Simulation summary

crystal	symmetry	case	theory	remark	result	experiment
tetragonal Fe3Pd4	I4/mmm, no. 139	-	r²SCAN	-	mass density 10.14 g/cm3; energy relative to the most stable decomposition products 7 meV atom⁻¹; crystal binding energy relative to isolated atoms 4.48 eV per atom; density of states at the Fermi energy 0.61 per eV per atom	-
BiNi2AlO6	R3	-	r2SCAN+U+rVV10	-	mass density 7.15 g/cm3; energy relative to the most stable decomposition products 43 meV atom⁻¹	-
a-SiO2-Al2O3-La2O3-B2O3 (14.9 mol% Al2O3, 11.7 mol% La2O3 and 3.2 mol% B2O3, balance SiO2)	-	-	r2SCAN+rVV10	a learned potential made the glass	ρ 3.236 g/cm3; elastic modulus 68.724 GPa; ⟨CN_cation⟩ 4.495; mean bond distance 1.897 angstrom; energy of formation from the elements -3.151 eV per atom	-
tetragonal W9Re	P4/mmm, no. 123	-	r²SCAN	-	mass density 19.35 g/cm3; energy relative to the most stable decomposition products 20 meV atom⁻¹; crystal binding energy relative to isolated atoms 7.91 eV per atom; density of states at the Fermi energy 0.50 per eV per atom	-
Ta3NbCo8Ga4	Pm-3m	spins alternating (001) planes	GGA-PBEsol	-	mass density 11.48 g/cm3; mean nearest-neighbor separation 2.558 angstrom	-
orthorhombic Zn3Se2Te	Imm2, no. 44	-	r²SCAN	-	mass density 5.423 g/cm3; mean nearest-neighbor separation 2.483 angstrom; lattice parameter along the a axis 4.120 angstrom; b-axis lattice constant 12.34 angstrom; lattice parameter c 5.801 angstrom; average distance from the Zn site to its 4 nearest neighbors 2.520 angstrom	-
a-ZrO2-Y2O3 (29 mol% Y2O3, balance ZrO2)	-	-	r2SCAN+rVV10	a learned potential made the glass	ρ 5.346 g/cm3; elastic modulus 133.970 GPa; ⟨CN_cation⟩ 6.514; mean bond distance 2.212 angstrom; energy of formation from the elements -3.751 eV per atom	-
rhombohedral Sn4SbTe2	R-3m, no. 166	-	r²SCAN	-	mass density 6.09 g/cm3; energy relative to the most stable decomposition products 28 meV atom⁻¹; crystal binding energy relative to isolated atoms 3.00 eV per atom; density of states at the Fermi energy 0.27 per eV per atom	-
In2Se3	P21/m	no spin	r2SCAN+rVV10	-	mass density 5.53 g/cm3; crystal binding energy relative to isolated atoms 3.34 eV per atom	In2Se3 (phase not stated): cohesive energy 3.05 eV per atom (heats of formation); In2Se3 (α): density 5.77 g/cm³ (X-ray density)
ScTe	P63/mmc	-	r2SCAN+rVV10	-	mass density 5.70 g/cm3; energy relative to the most stable decomposition products 46 meV atom⁻¹; crystal binding energy relative to isolated atoms 4.68 eV per atom; density of states at the Fermi energy 0.58 per eV per atom	ScTe (hexagonal, P63/mmc): density 5.65 g/cm³ (298 K)
monoclinic Ag2HgSiSeS3	Pc, no. 7	-	r2SCAN+rVV10	-	mass density 5.67 g/cm3; energy relative to the most stable decomposition products 29 meV atom⁻¹; crystal binding energy relative to isolated atoms 3.36 eV per atom	-
a-Hf0.61Ti0.39O2	-	-	r2SCAN+rVV10	a learned potential made the glass	ρ 7.49 g/cm3	-
cubic ordered Cd0.75Hg0.25Te	P-43m, no. 215	-	r²SCAN	-	mass density 6.162 g/cm3; mean nearest-neighbor separation 2.840 angstrom; lattice parameter along the a axis 6.561 angstrom; mean interatomic distance between cadmium and its 4 nearest neighbouring atoms 2.838 angstrom; mean interatomic distance between mercury and its 4 nearest neighbouring atoms 2.849 angstrom	-
orthorhombic osmium(IV) chloride	Cmmm, no. 65	-	r2SCAN+rVV10	elastically unstable	mass density 4.74 g/cm3	OsCl4 (cubic, P4332): density 4.38 g/cm³
Co2NiGa3	P-3m1	-	r²SCAN	-	mass density 9.03 g/cm3; energy relative to the most stable decomposition products 22 meV atom⁻¹; crystal binding energy relative to isolated atoms 4.02 eV per atom; density of states at the Fermi energy 0.31 per eV per atom	-
cubic La12Co6Pd	Im-3, no. 204	-	r²SCAN	-	mass density 6.88 g/cm3	-